r²SCAN+U gives Co2Mn3O8 in No. 31 a largest atomic moment of 2.58 μB, a magnetisation of 0.27 T and a lead of parallel spins over the best other order of -43 meV per magnetic atom.

DFT (r2SCAN) gives MnCo3Si2 in No. 164 a largest atomic moment of 3.18 μB, a magnetisation of 1.08 T, a size of the spin polarisation at Fermi level of 100 % and a lead of parallel spins over the best other order of 86 meV per magnetic atom.

DFT (r2SCAN) predicts that FeNi3 in No. 194 has a largest atomic moment of 3.16 μB, a magnetisation of 1.41 T, a size of the spin polarisation at Fermi level of 60 % and a lead of parallel spins over the best other order of 87 meV per magnetic atom. As measured, FeNi3 (phase not stated) has an ordered moment of 2.91 μB (for Fe). As measured, FeNi3 (Pm-3m) has a saturation magnetisation of 1.265 T (300 K).

DFT (r2SCAN) gives PuZn2 in Fd-3m a largest atomic moment of 5.19 μB, a magnetisation of 0.00 T, a size of the spin polarisation at Fermi level of 0.0 % and a lead of parallel spins over the best other order of -52 meV per magnetic atom.

DFT (r2SCAN) gives Fe8Ga3Al in No. 44 a largest atomic moment of 2.79 μB, a magnetisation of 1.58 T, a size of the spin polarisation at Fermi level of 32 % and a lead of parallel spins over the best other order of 89.9 meV per magnetic atom.

r²SCAN+rVV10 predicts that Cu3Au-type La3In (remark: the magnetic order is undecided) has a largest atomic moment of 0.15 μB, a magnetisation of 0.06 T, a size of the spin polarisation at Fermi level of 15 % and a lead of parallel spins over the best other order of 0.0 meV per magnetic atom.

DFT (r2SCAN) predicts that ScFeC2 in No. 129 has a largest atomic moment of 2.14 μB, a magnetisation of 0.00 T, a size of the spin polarisation at Fermi level of 0.0 % and a lead of parallel spins over the best other order of -73 meV per magnetic atom.

hybrid DFT (HSE06) gives Sr2Fe2O5 in No. 65 a largest atomic moment of 3.78 μB, a magnetisation of 0.00 T and a lead of parallel spins over the best other order of -291 meV per magnetic atom. In the lab, Sr2Fe2O5 (Pnma) shows an ordered moment of 4.5 μB (for Fe, 77 K).